{"formula": "MgGeO3", "sg": "P21/m", "case": "holes", "xc": "r²SCAN + SOC", "300 K Seebeck coefficient when doped to 1e+18 carriers per cubic centimeter [μV K⁻¹]": 771, "300 K Seebeck coefficient when doped to 1e+19 carriers per cubic centimeter [μV K⁻¹]": 573, "300 K Seebeck coefficient when doped to 1e+20 carriers per cubic centimeter [μV K⁻¹]": 376, "300 K Seebeck coefficient when doped to 1e+21 carriers per cubic centimeter [μV K⁻¹]": 192}
{"formula": "millerite (nickel(II) sulfide)", "sg": "No. 160", "expt.": "formation enthalpy = -0.425 eV/atom (millerite, 298.15 K)", "xc": "RPBE", "formation energy from the elements [eV per atom]": -0.27}
{"formula": "Ca5As4", "sg": "No. 64", "case": "electrons", "xc": "r²SCAN + SOC", "remark": "The undoped crystal's own electrons and holes change the coefficient by 10 μV/K or more up to 10¹⁹ per cm³ at 600 K and up to 10²⁰ at 900 K, and the second set's often at heavier doping and lower temperature too. Those values hang on the gap, and on giving electrons and holes the same relaxation time. r2SCAN usually makes a gap too narrow. HSE06 gives these bands a gap of 0.80 eV", "300 K Seebeck coefficient when doped to 1e+18 carriers per cubic centimeter [μV K⁻¹]": -708, "300 K Seebeck coefficient when doped to 1e+19 carriers per cubic centimeter [μV K⁻¹]": -510, "300 K Seebeck coefficient when doped to 1e+20 carriers per cubic centimeter [μV K⁻¹]": -314, "300 K Seebeck coefficient when doped to 1e+21 carriers per cubic centimeter [μV K⁻¹]": -122}
{"formula": "MnZrSe4", "sg": "No. 12", "xc": "r²SCAN+rVV10", "phonon free energy at 50 K [meV/atom]": 27, "phonon free energy at 100 K [meV/atom]": 22, "phonon free energy at 200 K [meV/atom]": 0.0, "phonon free energy at 298 K [meV/atom]": -33, "phonon free energy at 600 K [meV/atom]": -177, "phonon free energy at 1000 K [meV/atom]": -428}
{"formula": "CoCuZnGa", "sg": "P4mm", "xc": "r2SCAN meta-GGA", "fractional change in magnetic moment per fractional change in volume": 2.09, "B [GPa]": 141}
{"formula": "CaMn3O6", "sg": "No. 36", "xc": "HSE06 hybrid DFT", "computed band gap in one spin channel [eV]": 4.75}
{"formula": "lanthanum dialuminide", "sg": "No. 191", "xc": "r2SCAN meta-GGA", "reflectivity (450 nm) [%]": 52, "reflectivity (550 nm) [%]": 47, "reflectivity (633 nm) [%]": 46, "reflectivity (650 nm) [%]": 46}
{"formula": "Sc2Zn", "sg": "No. 62", "xc": "r2SCAN meta-GGA", "product of resistivity and electron mean free path along the least favourable axis [×10⁻¹⁶ Ω m²]": 62.3}
{"formula": "fluorite-type NiSi2(111)/rhombohedral PtTe(0001) junction", "xc": "r²SCAN+rVV10", "work of separation [J/m²]": 1.15, "shortest interatomic distance across the interface [Å]": 2.61, "ΔΦ (NiSi2 relative to PtTe) [eV]": 0.0538}
{"formula": "BaLa3Ru", "sg": "No. 47", "xc": "r2SCAN meta-GGA", "unscreened Drude ħω_p [eV]": 2.73, "smallest principal Drude plasma energy ħω_p [eV]": 2.20, "lowest-energy plasmon [eV]": 9.29, "plasmonic quality factor −ε1/ε2 at 633 nm": 0.10, "opaque-surface solar absorptance α_sol [%]": 44, "T_vis of a 10 nm film [%]": 29}
{"formula": "HfZr3CN3", "sg": "No. 99", "xc": "rev-vdW-DF2", "average DOS within approximately ±0.4 eV of the Fermi level [states/eV per atom]": 0.292}
{"formula": "GaAlSb2", "sg": "I-42d", "xc": "r²SCAN + SOC", "remark": "The undoped crystal's own electrons and holes change the coefficient by 10 μV/K or more up to 10¹⁸ per cm³ at 900 K, and the second set's often at heavier doping and lower temperature too. Those values hang on the gap, and on giving electrons and holes the same relaxation time. r2SCAN usually makes a gap too narrow. HSE06 gives these bands a gap of 1.23 eV", "Seebeck coefficient along a at zero doping and T = 600 K [μV K⁻¹]": -287, "Seebeck coefficient along a at zero doping and T = 900 K [μV K⁻¹]": -204, "undoped thermopower at 600 K with ∇T along c [μV K⁻¹]": -226, "undoped thermopower at 900 K with ∇T along c [μV K⁻¹]": -150}